* CaCo2P2 in No. 164: r²SCAN conventional cell volume 77.85 Å³, number of formula units Z 1
* Ba2Br5ClSr in No. 8: r²SCAN conventional cell volume (18 atoms) 647.9 Å³
* Au3CuIn3Ni3 in No. 156: r²SCAN conventional cell volume (10 atoms) 168.0 Å³
* BaZrSe3 in I4/mcm: PBEsol conventional cell volume (20 atoms) 548.2 Å³
* H4NF in P63mc: PBE+D3 conventional cell volume 120.2 Å³, number of formula units Z 2, volume per atom 10.02 Å³
* Ag4S7Te in No. 1: PET-OMat-S (machine-learned potential) conventional cell volume 288.9 Å³, number of atoms in the cell 12, volume per atom 24.07 Å³
* AuBrGaI3 in No. 1: optB88-vdW conventional cell volume (Z = 1) 226.6 Å³
* Al2NiPt in No. 225: EAM (force field) conventional cell volume 220.2 Å³, number of atoms in the cell 16
* GeO6Si2 in No. 5: PET-OMat-S (machine-learned potential) conventional cell volume 245.5 Å³, number of formula units Z 2, volume per atom 13.64 Å³
* Au2CsP in No. 63: PBEsol conventional cell volume 490.8 Å³, number of formula units Z 4
* NiCu2 in Fm-3m: SevenNet-l3i5 (machine-learned potential) conventional cell volume (Z = 4) 165.0 Å³
* K2MgS4Sn in No. 121: MACE-MPA-0 (machine-learned potential) conventional cell volume 420.0 Å³, number of atoms in the cell 16
* Fe3Ni2 in C2/m: EAM (force field) conventional cell volume (Z = 2) 116.0 Å³
* SrZrO3 (strontium zirconate) in No. 38: SevenNet-l3i5+D3(BJ) (machine-learned potential) conventional cell volume 146.2 Å³, number of atoms in the cell 10
* C5Hf8N in No. 21: PBE conventional cell volume (28 atoms) 394.9 Å³
* LiCuTi4S8 in F-43m: SevenNet-l3i5 (machine-learned potential) conventional cell volume (Z = 4) 1026 Å³
* NaLiCl2 in I41/amd: r2SCAN+rVV10 conventional cell volume 306.4 Å³, number of atoms in the cell 16
* Ga6NPSb4 in No. 25: PBEsol conventional cell volume 281.4 Å³, number of atoms in the cell 12
* PtRh in No. 123: PBEsol conventional cell volume 28.51 Å³, number of formula units Z 1
* NbGaN2 in P3m1: PBEsol conventional cell volume 49.44 Å³, number of atoms in the cell 4
* CaGe2 (calcium digermanide) in No. 186: PBEsol conventional cell volume 138.7 Å³, number of formula units Z 2, volume per atom 23.11 Å³
* Hf2N2S in No. 194: r²SCAN conventional cell volume (10 atoms) 140.9 Å³, volume per atom 14.09 Å³
* SnGe in P63mc: GFN1-xTB (tight binding) conventional cell volume 113.1 Å³, number of formula units Z 2, volume per atom 28.27 Å³
* CuHg3S4 in No. 25: PBEsol conventional cell volume 182.9 Å³, number of atoms in the cell 8, volume per atom 22.86 Å³
* rock-salt ZrN in Fm-3m: PBE conventional cell volume 97.11 Å³, number of formula units Z 4
* Sb4O2S3 in P-1: r2SCAN+rVV10 conventional cell volume 430.0 Å³, number of formula units Z 2, volume per atom 23.89 Å³
* Co4Hf3Ir4Sc4Zr in No. 215: PBEsol conventional cell volume 253.8 Å³, number of formula units Z 1
* NiSn4 in No. 139: optB88-vdW conventional cell volume (Z = 2) 245.4 Å³, volume per atom 24.54 Å³
* TaW in No. 65: MS-PBEl conventional cell volume (Z = 2) 66.30 Å³
* CdMgSSe in No. 25: PET-OMAD-S (machine-learned potential) conventional cell volume (8 atoms) 160.3 Å³
* GaAl3Sb4 in Pmm2: HSE06 conventional cell volume 234.0 Å³, number of formula units Z 1
* berlinite-type boron phosphate: r²SCAN conventional cell volume (Z = 3) 172.6 Å³